Calculated properties

| compound | space group | system | method | result |
|---|---|---|---|---|
| Mg5Ru4In | P4/mmm, #123 | - | PET-OMat-S (machine-learned potential) | lowest optical phonon frequency at Γ (imaginary shown as negative) 48.51 1/cm |
| CsCl-type LiPd | - | (111)-plane biaxial strain: +1% | DFT (LDA) | lowest optical phonon frequency at Γ (imaginary shown as negative) 394.9 1/cm |
| Mg2Zn2SSe3 | P3m1 | -2% uniaxial strain along [11-20] | DFT-PBEsol | lowest optical phonon frequency at Γ (imaginary shown as negative) 35.01 1/cm; ε∞ (isotropic average) 5.775; zero-frequency electronic refractive index (directional average) 2.403 |
| InGaSe2Te | Cm, #8 | (001)-plane biaxial strain: -0.75% | rVV10 | lowest optical phonon frequency at Γ (imaginary shown as negative) 11.47 1/cm |
| GeO2 (germanium dioxide) | I4/m, #87 | - | DFT-r2SCAN | lowest optical phonon frequency at Γ (imaginary shown as negative) 142.3 1/cm |
| InGa3Se4Te2 | Cm | - | DFT-PBEsol | lowest optical phonon frequency at Γ (imaginary shown as negative) 34.53 1/cm |
| LiVF6 | C2/m, #12 | +1.2% strain applied along the [001] axis | DFT-r2SCAN | lowest optical phonon frequency at Γ (imaginary shown as negative) -31.64 1/cm; ε∞ (isotropic average) 2.408; zero-frequency electronic refractive index (directional average) 1.552 |
| Si4C3Ge | Pmm2, #25 | (001)-plane biaxial strain: +1% | DFT-r2SCAN | lowest optical phonon frequency at Γ (imaginary shown as negative) 151.9 1/cm |
| ordered Cs0.75Rb0.25Br | Cmmm, #65 | +1% strain applied along the [001] axis | DFT-r2SCAN | lowest optical phonon frequency at Γ (imaginary shown as negative) 24.27 1/cm; ε∞ (isotropic average) 2.435; zero-frequency electronic refractive index (directional average) 1.560 |
| Cd2Sn2As2BiSb | C2 | +2.4% uniaxial strain along [100] | DFT (LDA) | lowest optical phonon frequency at Γ (imaginary shown as negative) 34.56 1/cm |
| MnAlSi | I4/mmm | - | DFT-HSE06 | lowest optical phonon frequency at Γ (imaginary shown as negative) 132.3 1/cm |
| AgTlSe2 | R-3m, #166 | - | DFT-PBEsol | lowest optical phonon frequency at Γ (imaginary shown as negative) 62.09 1/cm |
| CoSi (cobalt monosilicide) | Immm, #71 | - | DFT-HSE06 | lowest optical phonon frequency at Γ (imaginary shown as negative) 189.9 1/cm |
| Cs4Cu3Ag | Pmm2, #25 | (001)-plane biaxial strain: +2% | PET-OMat-S (machine-learned potential) | lowest optical phonon frequency at Γ (imaginary shown as negative) 19.30 1/cm |
| NiPdIn4 | P4/mmm | - | DFT-r2SCAN | lowest optical phonon frequency at Γ (imaginary shown as negative) 80.34 1/cm |
| Ca4Mg2SbAsBi2 | Cm, #8 | - | DFT-PBEsol | lowest optical phonon frequency at Γ (imaginary shown as negative) 46.57 1/cm |